Q: What does r²SCAN+U shifted to the HSE06 gap give for CaCoTeO$_{6}$ in #9?
A: The long-wavelength refractive index is 2.13, the high-frequency relative permittivity is 4.53, the real refractive index (589 nm) is 2.25, the optical birefringence (λ → ∞) is 0.213, the birefringence (λ = 589 nm) is 0.272 and the Abbe number is 11.

Q: What does r²SCAN+rVV10 shifted to the HSE06 gap give for C$_{18}$H$_{28}$N$_{4}$O$_{2}$S$_{2}$Si in #2?
A: The photon energy at which the direct absorption coefficient reaches 1 μm⁻¹ is 4.01 eV, the computed offset of the absorption onset above the band gap is 0.07 eV, the photon energy at which the direct absorption coefficient reaches 10 μm⁻¹ is 4.05 eV, the direct-transition absorption coefficient α(589 nm) is 0.00 per μm and the ideal solar cell efficiency η (thickness L = 0.5 μm, direct absorption) is 0.0 %.

Task: estimate the r²SCAN+rVV10 result for a film of fcc Co (111) on Au (111).
Answer: work of separation per unit area 3.06 J/m^2, smallest cross-interface atomic separation 2.51 Å and work function difference (Co minus Au) -0.170 eV

Task: estimate the r2SCAN result for K$_{3}$PrDy$_{2}$O$_{6}$ in #12.
Answer: nearest-neighbour bond length d(Dy–O) 2.31 Å, nearest-neighbour bond length d(Pr–O) 2.42 Å and nearest-neighbour bond length d(K–O) 2.74 Å

Task: estimate the r²SCAN+rVV10+SOC result for a sheet of Sn2PtSe6 in P-31m (1 layer).
Answer: cleaving energy 0.3 J/m^2

Task: estimate the r²SCAN + spin-orbit coupling result for conduction electrons in GeSi$_{7}$O$_{16}$ in #152.
Answer: S at carrier concentration 1e+18 cm⁻³ and T = 900 K -562 μV/K, S at carrier concentration 1e+19 cm⁻³ and T = 900 K -365 μV/K and S at carrier concentration 1e+20 cm⁻³ and T = 900 K -180 μV/K

Q: What does r2SCAN give for CaIrInSn in #12?
A: The mean atomic volume is 22 Å3/atom.

Task: estimate the r²SCAN+U result for Na$_{2}$CaCoCl$_{6}$ in #146.
Answer: mean atomic volume 24 Å3/atom